compound & space group & functional & result \\
\hline
WN & P63/mmc & DFT (PBE) & unit cell volume 40.96 Å³; number of atoms in the cell 4 \\
CaCoNiSiGe & P4mm & vdW-DF2 & unit cell volume 340.2 Å³; number of atoms in the cell 20 \\
CdCN$_2$ & R-3m & PET-OMat-S (machine-learned potential) & unit cell volume (hexagonal axes, Z = 3) 164.7 Å³ \\
Cu$_3$AsS$_4$ & P-43m & MS-B86bl & unit cell volume (Z = 1) 148.3 Å³ \\
LiAl & P4/mmm & revPBE & unit cell volume 32.18 Å³; number of atoms in the cell 2; volume per atom 16.09 Å³ \\
NaLu$_2$NbO$_6$ & Pnnm & DFT (r2SCAN) & unit cell volume 267.2 Å³; number of formula units Z 2 \\
Ba$_2$AuAl$_7$ & P-4m2 & SCAN & unit cell volume 229.4 Å³; number of atoms in the cell 10 \\
CaNi4B4 & P42/n & DFT (r2SCAN) & unit cell volume 186.8 Å³; number of formula units Z 2 \\